First-principles data

* MgGaAt5 [I-4]: r2SCAN+rVV10 ΔEf -0.58 eV atom⁻¹
* ordered Mg0.5Cd0.5O [R-3m, No. 166]: r2SCAN meta-GGA one-dimensional rms displacement of Mg atoms at 0 K 0.050 Å, one-dimensional rms displacement of Cd atoms at 0 K 0.035 Å, one-dimensional rms displacement of O atoms at 0 K 0.055 Å
* Ba2SrTi3O9 [Cmm2], holes: r2SCAN with spin–orbit coupling highest power factor normalised by the relaxation time at 300 K 14 ×10¹⁰ W/(m K² s), highest power factor normalised by the relaxation time at 600 K 31 ×10¹⁰ W/(m K² s), highest power factor normalised by the relaxation time at 900 K 53 ×10¹⁰ W/(m K² s)
* CrRh4IrGa2 [P4/mmm]: r2SCAN meta-GGA average QTAIM atomic volume of Cr 9.7 Å³, average QTAIM atomic volume of Rh 15.3 Å³, average QTAIM atomic volume of Ir 16.6 Å³, average QTAIM atomic volume of Ga 11.0 Å³
* Cs2RbTaTe4 [I-42m, No. 121]: HSE06 hybrid DFT calculated energy band gap 2.11 eV
* BiSn3Te4 [R-3m]: r2SCAN+rVV10 imaginary part of the interband dielectric function at 0.5 eV 78, imaginary part of the interband dielectric function at 0.75 eV 30, imaginary part of the interband dielectric function at 1 eV 33, imaginary part of the interband dielectric function at 1.25 eV 47, imaginary part of the interband dielectric function at 1.5 eV 73, imaginary part of the interband dielectric function at 2 eV 29
* Nb3Ru5B2 [P4/mbm, No. 127]: r2SCAN meta-GGA ΔEf -0.52 eV atom⁻¹
* Fe2VO3(PO4) [Cm]: r2SCAN+U Vzz at the Fe nucleus 18.8 ×10²¹ V/m², asymmetry parameter of the electric field gradient at Fe 0.39, Vzz at the V nucleus 9.00 ×10²¹ V/m², asymmetry parameter of the electric field gradient at V 0.39, magnitude of the V quadrupole coupling constant 11.3 MHz, highest V NQR frequency 2.39 MHz
* MoWCoNi2Si4 [C2, No. 5], under an applied pressure of 16 GPa: r2SCAN meta-GGA unit-cell edge length a 6.537 Å, b lattice parameter 11.89 Å, c 6.541 Å, theoretical density 8.101 g cm⁻³, mean nearest-neighbour (NN) spacing 2.274 Å, minimum first-shell distance around Co 2.226 Å
* Ra3Ba4O2(O2)5 [I4/mmm, No. 139]: HSE06 hybrid DFT ΔEf -1.95 eV atom⁻¹
* Ag2BiO3 [Pnn2]: HSE06 with spin–orbit coupling ratio of electrical conductivity to relaxation time at 900 K without doping 0.00072 ×10¹⁸ per Ω m s
* Y2ScInS6 [R3, No. 146], In vacancy (V_In): HSE06 hybrid DFT transition level ε(-/3-) measured from the VBM 1.36 eV, transition level ε(-/3-) measured down from the CBM 1.29 eV
* G-phase Ta6Co16Ge7: r2SCAN meta-GGA ΔEf -0.21 eV atom⁻¹
* MgRuO4 [Pnc2, No. 30]: HSE06 hybrid DFT (remark: doubtful: it relaxed to a cell whose proportions differ from the given one's by over 8%) elastic Debye temperature θD 552.7 K
* P-6m2 TaN(10-10) on Fm-3m GeTe(100): r2SCAN+rVV10 with HSE06 band edges (remark: this method failed a lab check: a barrier's change between two metals on one substrate) electron injection barrier 0.65 eV, hole injection barrier -0.36 eV
* (001) Nb5C4H surface [I4/m, No. 87]: RPBE N adsorption energy (RPBE) -0.18 eV
* (130) LaMg5Ga2 surface [Immm, No. 71]: r2SCAN meta-GGA γ_surf 0.91 J/m2
* (11-20) Ag2Cu4Al surface [R3m, No. 160], 6.8 Å thick film: optB88-vdW (remark: doubtful) DOS within ~0.2 eV of EF 0.183 states/eV per atom
* Al3BC [P6_3cm, No. 185], elements: metals: r2SCAN meta-GGA lowest formation energy of an AB + BA antisite defect pair 5.37 eV
* Ti6O2N [P-31m, No. 162]: r2SCAN meta-GGA elongation of the Wulff polyhedron 1.04, equilibrium morphology flatness 1, dominant facet family's share of the equilibrium crystal shape (ECS) area 41 %, Wulff-shape surface energy Σγ_hkl A_hkl/ΣA_hkl 2.04 J/m2, 5 nm particle formation energy -1.593 eV atom⁻¹, sphericity of the equilibrium crystal shape 0.95
* CSi5 [C2/m]: DFT (PBEsol) lowest zone-centre optic mode frequency (negative when imaginary) 106.3 cm^-1
* amorphous SiO2/HfO2 gate stack with NbO_x dipole layer: r2SCAN meta-GGA (remark: a learned potential made the glass) gate threshold voltage shift -0.194 V, thickness gain 3.38 Å, energy per cation with respect to the bulk crystalline oxide -0.007 eV
* NaYZrS4 [P2/m]: r2SCAN shifted to the HSE06 gap principal refractive index at 589 nm (axis inclined 28° to c) 2.39, n (E ∥ b, λ = 589 nm) 2.76, refractive index at 589 nm in a direction 10° from the a axis 2.83
* ordered Zr0.5Hf0.5Ir3 [P4/mmm, No. 123]: DFT (PBEsol) C33 446.9 GPa, C44 224.7 GPa, Poisson's ratio (Voigt–Reuss–Hill average) 0.267, longitudinal sound velocity vl (polycrystalline) 5.192 km s⁻¹, transverse wave speed cT in a polycrystalline solid 2.929 km s⁻¹, elastic Debye temperature θD 392.0 K